DFT results

r²SCAN, quasi-harmonic to first order, at constant pressure, with the electrons' part, if any gives NdCoSi3 (I4mm) a heat capacity at constant pressure at 300 K by r2SCAN of 114.0 J/(mol K).
DFT-r2SCAN gives tetragonal Nb₂WFe₅B₂ (P4/mbm, #127) an energy above hull of 186 meV/atom, a cohesive energy of 5.81 eV/atom, a states at Fermi level of 0.49 per eV per atom, an unenhanced Sommerfeld coefficient of 11.6 mJ/(mol K²), a density of 9.80 g/cm³ and a formation energy with spin-orbit coupling of -0.156 eV/atom.
DFT-r2SCAN gives monoclinic Sc₈Ag₂Al (C2/m, #12) an energy above hull of 75 meV/atom, a cohesive energy of 3.92 eV/atom, a states at Fermi level of 1.21 per eV per atom, an unenhanced Sommerfeld coefficient of 31.5 mJ/(mol K²) and a density of 4.12 g/cm³.
DFT-r2SCAN predicts that CaLa2S4 (I-42d) has a vibrational entropy (50 K) of 21.0 J/(mol K), a vibrational entropy (100 K) of 72.8 J/(mol K), a vibrational entropy (200 K) of 164.5 J/(mol K), a vibrational entropy (298 K) of 227.5 J/(mol K), a vibrational entropy (600 K) of 345.1 J/(mol K) and a vibrational entropy (1000 K) of 433.3 J/(mol K).
PBEsol+DMFT predicts that triclinic PtNb₂S₆ (P1̄, #2) (C2/m-type ordering) has an electronic heat capacity coefficient γ of 11.772 mJ/(mol K²).
DFT-r2SCAN gives amorphous W₂NiP (remark: a learned potential made the glass) a vibrational entropy at 300 K of 3.80 k_B per atom and a zero-point energy of 37.0 meV/atom.
DFT-PBEsol gives tetragonal Cu₂HgSiS₄ (I4̄2m, #121) a lowest optical phonon at the zone centre (negative if imaginary) of 44.19 cm⁻¹, a mean linear thermal expansion coefficient at 300 K of 7.553 10⁻⁶/K, a mean Grüneisen parameter at 300 K of 0.977, a heat capacity at constant pressure at 300 K of 178.48 J/(mol K) and an entropy at 298.15 K of 252.72 J/(mol K).
PBEsol+DMFT predicts that hexagonal Zr₃NiLi₂Al₃ (P6̄2m, #189) has an electronic heat capacity coefficient γ of 11.349 mJ/(mol K²).
DFT-r2SCAN gives cubic CsSn (P4̄3n, #218) a vibrational entropy (50 K) of 34.4 J/(mol K), a vibrational entropy (100 K) of 63.0 J/(mol K), a vibrational entropy (200 K) of 95.6 J/(mol K), a vibrational entropy (298 K) of 115.2 J/(mol K), a vibrational entropy (600 K) of 149.8 J/(mol K) and a vibrational entropy (1000 K) of 175.2 J/(mol K).
PBEsol+DMFT predicts that hexagonal Fe₃Sn (P6₃/mmc, #194) ((101̄0) plane strained biaxially by +0.5%) has an electronic heat capacity coefficient γ of 147.76 mJ/(mol K²).
PBEsol+DMFT gives tetragonal YMn₂C₂ (I4/mmm, #139) (using the YMn₂B₂ cell parameters) an electronic heat capacity coefficient γ of 18.830 mJ/(mol K²).
DFT-r2SCAN predicts that Fe₃Al with Pt substituted for 2 of the 15 Fe atoms has a volume change on forming from the elements of -5.28 %, a heat of formation of -0.2924 eV/atom and an energy above competing phases of 0.0353 eV/atom.
r²SCAN, harmonic gives YAl7N8 (Cm) a vibrational entropy at 298 K by r2SCAN of 189 J/(mol K), a highest phonon at Γ without the LO shift by r2SCAN of 777 cm⁻¹, a most imaginary phonon (negative, or 0 if there is none) by r2SCAN of 0 cm⁻¹, a lowest optical phonon at Γ (negative if imaginary) by r2SCAN of 148 cm⁻¹, a mean phonon frequency by r2SCAN of 489 cm⁻¹ and a zero-point energy by r2SCAN of 91.0 meV per atom.
DFT-r2SCAN predicts that ZrNi6Zn5 (P2/m) has an energy above hull of 50 meV/atom, a cohesive energy of 3.68 eV/atom, a states at Fermi level of 0.43 per eV per atom, an unenhanced Sommerfeld coefficient of 12.2 mJ/(mol K²) and a density of 8.63 g/cm³.
DFT-PBEsol gives tetragonal Li₂ZnSnS₄ (I4̄2m, #121) a lowest optical phonon at the zone centre (negative if imaginary) of 90.21 cm⁻¹, a mean electronic relative permittivity of 5.288, a mean linear thermal expansion coefficient at 300 K of 8.659 10⁻⁶/K, a mean Grüneisen parameter at 300 K of 0.664, a heat capacity at constant pressure at 300 K of 175.60 J/(mol K) and an entropy at 298.15 K of 219.76 J/(mol K).
DFT-r2SCAN gives hexagonal Zr₆FeP₂ (P6̄2m, #189) an energy above hull of 88 meV/atom, a cohesive energy of 5.84 eV/atom, a states at Fermi level of 0.67 per eV per atom, an unenhanced Sommerfeld coefficient of 14.13 mJ/(mol K²) and a density of 6.55 g/cm³.
r²SCAN+rVV10, harmonic predicts that tetragonal Cu₃ZnTe₄ (I4̄2m, #121) has a ratio of the lowest phonon gap's upper edge to its lower (1 if there is no gap) by r2SCAN of 1.18, a zero-point energy by r2SCAN of 23.8 meV per atom and a vibrational entropy at 298 K by r2SCAN of 332.0 J/(mol K).
r²SCAN+rVV10 predicts that orthorhombic BaZnS₂ (Pnma, #62) has a vibrational entropy (50 K) of 18.8 J/(mol K), a vibrational entropy (100 K) of 53.2 J/(mol K), a vibrational entropy (200 K) of 106.4 J/(mol K), a vibrational entropy (298 K) of 142.4 J/(mol K), a vibrational entropy (600 K) of 209.6 J/(mol K) and a vibrational entropy (1000 K) of 260.0 J/(mol K).
DFT-r2SCAN gives tetragonal ScCrRh₄Ga₂ (P4/mmm, #123) an energy above hull of 0.0 meV/atom, a cohesive energy of 5.14 eV/atom, a states at Fermi level of 0.46 per eV per atom, an unenhanced Sommerfeld coefficient of 8.72 mJ/(mol K²) and a density of 9.48 g/cm³.
DFT-r2SCAN gives V2FeRh5 (Pbam) an energy above hull of 25 meV/atom, a cohesive energy of 5.51 eV/atom, a states at Fermi level of 0.59 per eV per atom, an unenhanced Sommerfeld coefficient of 11.12 mJ/(mol K²) and a density of 10.5 g/cm³.
DFT-r2SCAN predicts that TaN (P-62m) has an energy above hull of 0.0 meV/atom, a cohesive energy of 7.73 eV/atom, a states at Fermi level of 0.08 per eV per atom, an unenhanced Sommerfeld coefficient of 0.38 mJ/(mol K²), a density of 14.25 g/cm³ and a formation energy with spin-orbit coupling of -1.350 eV/atom. Experimentally, it has a cohesive energy of 7.8 eV per atom (hexagonal, atomization enthalpy at 298 K, thermochemical cycle) and a density of 14.36 g/cm³ (hexagonal, theoretical density). Experimentally, TaN (phase not stated) has a formation enthalpy of -252.4 kJ/mol (298 K).
DFT-r2SCAN predicts that tetragonal VWRu₂ (P4/mmm, #123) has an energy above hull of 88 meV/atom, a cohesive energy of 6.42 eV/atom, a states at Fermi level of 0.58 per eV per atom, an unenhanced Sommerfeld coefficient of 5.48 mJ/(mol K²), a density of 12.9 g/cm³ and a formation energy with spin-orbit coupling of -0.106 eV/atom.
DFT-r2SCAN predicts that orthorhombic NiIr₂ (Cmcm, #63) has an energy above hull of 71 meV/atom, a cohesive energy of 6.24 eV/atom, a states at Fermi level of 1.14 per eV per atom, an unenhanced Sommerfeld coefficient of 8.04 mJ/(mol K²), a density of 18.74 g/cm³ and a formation energy with spin-orbit coupling of 0.043 eV/atom.
DFT-r2SCAN predicts that monoclinic CaPdZn (C2/m, #12) has an energy above hull of 43 meV/atom, a cohesive energy of 3.15 eV/atom, a states at Fermi level of 0.40 per eV per atom, an unenhanced Sommerfeld coefficient of 2.82 mJ/(mol K²) and a density of 5.81 g/cm³.